Calculated properties

Crystal & Space group & Case & Theory & Result \\
\hline
Cd$_3$HgS$_4$ & R3m & +1% isotropic strain within the (11$\bar{2}$0) plane & SevenNet-0 (machine-learned potential) & atomic volume 27 Å^3/atom \\
Cs$_2$LiTaO$_4$ & Pca2$_1$ & - & r2SCANh & static dielectric constant 10 \\
Rb2PdOSe & Imm2 & - & r2SCAN & lowest zone-center optical phonon frequency (negative if imaginary) 50.51 cm^-1; long-wavelength refractive index n$_∞$ averaged over polarisation directions 2.227 \\
2H-VS$_2$ & - & - & r2SCAN+rVV10 & atomic volume 18 Å^3/atom \\